Calculated properties

At the PBEsol level, TaIrBe (Pnma) shows a total spin moment of 0.00 μB/formula unit.
At the r2SCAN+U+rVV10 level, monoclinic calcium cobalt manganese oxide CaCo<sub>2</sub>Mn<sub>4</sub>O<sub>12</sub> (C2, monoclinic) shows a total spin moment of 12.00 μB/formula unit.
At the r2SCAN level, OsReO4 (Cmmm) shows a total spin moment of 1.01 μB/formula unit.
According to r2SCAN+rVV10, rhombohedral gallium aluminum antimonide Ga<sub>4</sub>AlSb<sub>5</sub> (R3m, rhombohedral) has a total spin moment of 0.00 μB/formula unit.
At the r2SCAN+rVV10 level, Cd2PCl2 (P21/c) shows a total spin moment of 0.00 μB/formula unit.
According to r2SCAN, monoclinic La<sub>3</sub>In<sub>3</sub>Ga intermetallic (C2/m, monoclinic) has a total spin moment of 0.00 μB/formula unit.
According to EV93, hexagonal iron cobalt germanide FeCo<sub>5</sub>Ge<sub>3</sub> (P6<sub>3</sub>/mcm, hexagonal) has a total spin moment of 5.0 μB/formula unit.
At the rev-vdW-DF2 level, monoclinic Mo1 Pt2 Se4 Te2 (Cm, monoclinic) (remark: another spin order may be lower) shows a total spin moment of 0.64 μB/formula unit.
At the r2SCAN+rVV10 level, orthorhombic cadmium beryllium selenide CdBeSe<sub>2</sub> (Pna2<sub>1</sub>, orthorhombic) shows a total spin moment of 0.00 μB/formula unit.
According to PBEsol, WCo (P63/mmc) has a total spin moment of 0.00 μB/formula unit.
According to N12, Hf2RuTiO8 (Cmmm) (remark: another spin order may be lower) has a total spin moment of 2.00 μB/formula unit.
At the r2SCAN level, orthorhombic barium yttrium tin phosphide BaYSnP<sub>3</sub> (Cmcm, orthorhombic) shows a total spin moment of 0.00 μB/formula unit.
According to r2SCAN, orthorhombic yttrium tantalum oxide Y<sub>2</sub>TaO<sub>5</sub> (Immm, orthorhombic) has a total spin moment of 0.00 μB/formula unit.
At the PBEsol level, FeCr2S4 (Fd-3m) shows a total spin moment of 2.0 μB/formula unit.
At the r2SCAN+U level, triclinic Fe1 H2 O10 P2 V1 (P-1, triclinic) shows a total spin moment of 0.00 μB/formula unit.
According to r2SCAN+D4, B2 nitinol has a total spin moment of 0.00 μB/formula unit.
According to r2SCAN, rhombohedral Be1 C1 Mo2 N2 (R3m, rhombohedral) has a total spin moment of 0.00 μB/formula unit.
At the r2SCAN+rVV10 level, monoclinic cesium cerium uranium selenide Cs<sub>2</sub>CeU<sub>2</sub>Se<sub>6</sub> (C2/m, monoclinic) shows a total spin moment of 6.00 μB/formula unit.
According to r2SCAN, monoclinic La<sub>2</sub>Al<sub>7</sub> intermetallic (C2/m, monoclinic) has a total spin moment of 0.00 μB/formula unit.
According to r2SCAN, Sc2Mg2Hf (I4/mmm) has a total spin moment of 0.00 μB/formula unit.
According to vdW-DF, tetragonal scandium iron germanide ScFeGe (I4/mmm, tetragonal) has a total spin moment of 0.22 μB/formula unit.
At the r2SCAN+rVV10 level, triclinic Fe1 P4 Si4 (P1, triclinic) shows a total spin moment of 0.00 μB/formula unit.
At the r2SCAN+D4 level, monoclinic Br3 N1 Se2 (C2, monoclinic) shows a total spin moment of 0.00 μB/formula unit.
According to r2SCAN, orthorhombic copper oxide Cu<sub>4</sub>O (Pmmm, orthorhombic) (remark: the magnetic order is undecided) has a total spin moment of 0.1 μB/formula unit.
According to r2SCAN, trigonal manganese silver germanide Mn<sub>5</sub>AgGe<sub>4</sub> (P-3, trigonal) (remark: the magnetic order is undecided) has a total spin moment of 15.4 μB/formula unit.
At the r2SCAN+SOC level, cubic TiRhCoTl intermetallic (F-43m, cubic) (remark: another spin order may be lower) shows a total spin moment of 1.11 μB/formula unit.
At the r2SCAN level, trigonal PtCoNi intermetallic (P3m1, trigonal) (remark: another spin order may be lower) shows a total spin moment of 2.95 μB/formula unit.
According to r2SCAN, CoAs (Pnma) has a total spin moment of 0.3 μB/formula unit.
At the r2SCAN+rVV10 level, orthorhombic rubidium sodium copper iodide RbNaCuI<sub>3</sub> (Cmcm, orthorhombic) shows a total spin moment of 0.00 μB/formula unit.
According to r2SCAN, tetragonal Sc<sub>2</sub>TcCu intermetallic (P4/mmm, tetragonal) has a total spin moment of 0.00 μB/formula unit.
According to optB86b-vdW, trigonal indium manganese vanadium bromide InMnVBr<sub>6</sub> (P312, trigonal) (remark: another spin order may be lower) has a total spin moment of 7.00 μB/formula unit.
According to r2SCAN, LaPdGe (P63/mmc) has a total spin moment of 0.00 μB/formula unit.